Compound & Symmetry & Case & Method & Site-averaged isomer shift δIS (rel. to Ir metal) [mm/s] \\
\hline
InIr3Te5 & P2/m & 193Ir Mössbauer spectrum & DFT-r2SCAN & -0.71 \\
MnIr3 & Pmmm & 193Ir Mössbauer spectrum & DFT-r2SCAN & 0.33 \\
CoIr3Si4Zr2 & P-4m2 & 193Ir Mössbauer spectrum & DFT-r2SCAN & 1.11 \\
CoIr2Ti3 & Cmmm & 193Ir Mössbauer spectrum & DFT-r2SCAN & 1.54 \\
Ir5TaW4 & P4/mmm & 193Ir Mössbauer spectrum & DFT-r2SCAN & 0.79 \\
CoIr3Sc2Si4 & P-4m2 & 193Ir Mössbauer spectrum & DFT-r2SCAN & 1.26 \\
La2MgIr4Ge3 & P-4m2 & 193Ir Mössbauer spectrum & DFT-r2SCAN & 0.31 \\
Y2Zr5Ir3 & Cmc21 & 193Ir Mössbauer spectrum & DFT-r2SCAN & 2.39 \\
CuGa4Ir3 & I4/mmm & 193Ir Mössbauer spectrum & DFT-r2SCAN & -0.85 \\